Calculated properties

LaYAsS (space group R3m, rhombohedral) by r2SCAN+rVV10 (remark: metallic, and in good metals electrons carry most of the heat) -> K/G 1.64, longitudinal elastic wave velocity (vl) 5.23 km/s, transverse speed of sound 3.03 km/s, Debye-averaged speed of sound 3.36 km/s, θD 343 K, theoretical minimum κL 0.74 W m⁻¹ K⁻¹
Ti5Si4 (space group Pnma) by r2SCAN (remark: metallic, and in good metals electrons carry most of the heat) -> K/G 1.48, longitudinal elastic wave velocity (vl) 8.14 km/s, transverse speed of sound 4.86 km/s, Debye-averaged speed of sound 5.37 km/s, θD 648 K, theoretical minimum κL 1.6 W m⁻¹ K⁻¹
parsonsite (Pb2UO2(PO4)2) by r2SCAN -> K/G 1.90, longitudinal elastic wave velocity (vl) 3.49 km/s, transverse speed of sound 1.94 km/s, Debye-averaged speed of sound 2.16 km/s, θD 258 K, theoretical minimum κL 0.66 W m⁻¹ K⁻¹
MgFe2Cr3O8 (space group Cm, monoclinic) by r2SCAN+U -> K/G 2.67, longitudinal elastic wave velocity (vl) 7.70 km/s, transverse speed of sound 3.85 km/s, Debye-averaged speed of sound 4.32 km/s, θD 585 K, theoretical minimum κL 1.8 W m⁻¹ K⁻¹
Hf4Ni3Pt (space group Pmm2, orthorhombic) by r2SCAN (remark: metallic, and in good metals electrons carry most of the heat) -> K/G 3.88, longitudinal elastic wave velocity (vl) 4.11 km/s, transverse speed of sound 1.80 km/s, Debye-averaged speed of sound 2.03 km/s, θD 237 K, theoretical minimum κL 0.66 W m⁻¹ K⁻¹
DyRu2P2 (space group I4/mmm, tetragonal) by r2SCAN (remark: metallic, and in good metals electrons carry most of the heat) -> K/G 1.63, longitudinal elastic wave velocity (vl) 5.94 km/s, transverse speed of sound 3.45 km/s, Debye-averaged speed of sound 3.83 km/s, θD 458 K, theoretical minimum κL 1.2 W m⁻¹ K⁻¹
Y3Sc3CoIn2 (space group P-62m, hexagonal) by r2SCAN (remark: metallic, and in good metals electrons carry most of the heat) -> K/G 2.05, longitudinal elastic wave velocity (vl) 4.53 km/s, transverse speed of sound 2.46 km/s, Debye-averaged speed of sound 2.75 km/s, θD 280 K, theoretical minimum κL 0.62 W m⁻¹ K⁻¹
Be4Te3Se (space group P-4m2) by r2SCAN -> K/G 1.40, longitudinal elastic wave velocity (vl) 5.04 km/s, transverse speed of sound 3.05 km/s, Debye-averaged speed of sound 3.37 km/s, θD 362 K, theoretical minimum κL 0.81 W m⁻¹ K⁻¹
BaMgS2 (space group Pmmn, orthorhombic) by r2SCAN+rVV10 -> K/G 1.94, longitudinal elastic wave velocity (vl) 4.98 km/s, transverse speed of sound 2.75 km/s, Debye-averaged speed of sound 3.06 km/s, θD 311 K, theoretical minimum κL 0.68 W m⁻¹ K⁻¹
La4Mg7Ge6 (space group C2/m, monoclinic) by r2SCAN (remark: metallic, and in good metals electrons carry most of the heat) -> K/G 1.35, longitudinal elastic wave velocity (vl) 5.05 km/s, transverse speed of sound 3.08 km/s, Debye-averaged speed of sound 3.40 km/s, θD 352 K, theoretical minimum κL 0.75 W m⁻¹ K⁻¹
TaNb2In (space group Cmmm, orthorhombic) by r2SCAN (remark: metallic, and in good metals electrons carry most of the heat) -> K/G 3.15, longitudinal elastic wave velocity (vl) 4.59 km/s, transverse speed of sound 2.17 km/s, Debye-averaged speed of sound 2.44 km/s, θD 273 K, theoretical minimum κL 0.70 W m⁻¹ K⁻¹
ZnCr3(SO4)6 (space group R3) by r2SCAN+U -> K/G 1.55, longitudinal elastic wave velocity (vl) 5.94 km/s, transverse speed of sound 3.50 km/s, Debye-averaged speed of sound 3.87 km/s, θD 497 K, theoretical minimum κL 1.3 W m⁻¹ K⁻¹